DFT results

compound & symmetry & system & theory & remark & result & lab value \\
\hline
Ba$_{2}$O (1 0 0) & P4/nmm, No. 129 & 7.6 Å thick film & PBEsol & - & density of states within about 0.2 eV of the Fermi level 1.079 states/eV per atom & - \\
La$_{2}$Ni$_{4}$Al$_{5}$ & Fmmm, No. 69 & - & r2SCAN & - & plasma frequency 3.35 eV; rms Fermi velocity 4.04 ×10⁵ m/s; resistivity times mean free path 18.7 ×10⁻¹⁶ Ω m²; lowest plasma frequency 2.91 eV; highest plasma frequency 3.69 eV; resistivity times mean free path along best axis 16.5 ×10⁻¹⁶ Ω m² & - \\
InGaAl3As5 & Cm & - & HSE06 & - & formation energy -0.53 eV/atom & - \\
Hf$_{2}$Co$_{2}$Si & Cmmm, No. 65 & - & r2SCAN & - & resistivity times mean free path along worst axis 23.0 ×10⁻¹⁶ Ω m² & - \\
Cs2NaAlSb2 & Ibam & - & r²SCAN+rVV10 & - & mean Bader charge (Cs) 0.69 e; mean Bader charge (Na) 0.79 e; mean Bader charge (Al) 1.59 e; mean Bader charge (Sb) -1.88 e & - \\
BaCa2MgAg4 & R-3m & - & r2SCAN & - & electrons per atom (filled shells, Ba 5p) 6.0; band centre from the Fermi level (filled shells, Ba 5p) -14.29 eV; electrons per atom (filled shells, Ag 4d) 9.9; band centre from the Fermi level (filled shells, Ag 4d) -5.05 eV & - \\
Ta$_{7}$W & R$\bar{3}$m, No. 166 & - & r2SCAN & - & mean interband ε2 from 800 to 2500 nm 12 & - \\
alpha-ZnP2O6 & C2/c & - & r²SCANh & - & calculated least direct gap 6.89 eV; density 3.65 g/cm³; energy above competing phases -38 meV/atom & ZnP2O6 (amorphous): density 2.88 g/cm³ (melt-quenched glass) \\
MgCeSn & I4/mmm, No. 139 & +3% (100) biaxial strain & PET-OMat-S (machine-learned potential) & - & energy relative to the unstrained cell 12.55 meV/atom; mean in-plane stress, positive in tension 2.223 GPa & - \\
RaF4 & R-3m & - & r²SCAN shifted to the HSE06 gap & - & direct absorption at 589 nm 0.00 per μm; efficiency of an ideal solar cell 0.5 μm thick by direct absorption 4.6 % & - \\
orthorhombic platinum silicide (101)/hexagonal lanthanum fluoride selenide (0001) stack & - & - & r²SCAN+rVV10 with HSE06 band edges & this method failed a lab check: a barrier's change between two metals on one substrate & electron barrier 0.246 eV; hole barrier 2.20 eV & - \\
ZrRhBi & F-43m & - & r2SCAN & - & electron Frohlich coupling 0.463; electron polaron binding 13 meV; electron polaron mass 1.6 m_e; hole Frohlich coupling 0.270; hole polaron binding 7.6 meV; hole polaron mass 0.58 m_e & - \\
ZrSn$_{2}$S$_{2}$Se$_{4}$ & P3m1, No. 156 & ε_[0001] = -2.4%, uniaxial & rVV10 & - & lowest optical phonon at the zone centre (negative if imaginary) 22.80 cm⁻¹ & - \\
RbHgF$_{2}$ & Pm, No. 6 & - & r2SCAN & - & nearest neighbours (Hg–F) 2.10 Å; nearest neighbours (Rb–F) 2.69 Å & - \\
ordered Ba$_{0.5}$Sr$_{0.25}$Ca$_{0.25}$ & Immm, No. 71 & - & r2SCAN & - & cohesive energy 1.98 eV/atom; density 2.89 g/cm³ & - \\
Mo2Rh5Pt5 & C2/m & - & r2SCAN & - & elastic constant (C11) 412 GPa; elastic constant (C12) 215 GPa; elastic constant (C13) 202 GPa; elastic constant (C22) 433 GPa; elastic constant (C23) 217 GPa; elastic constant (C33) 408 GPa & - \\